AlGaAs (Al content 50%)/AlAs heterojunction grown on In0.0625Al0.9375P(001) | HSE06 + spin-orbit coupling | conduction band offset Ec(second layer) − Ec(first layer): -0.275 eV | valence band offset Ev(first layer) − Ev(second layer): 0.302 eV | theoretical energy gap of the first layer: 1.684 eV | theoretical energy gap of the second layer: 1.711 eV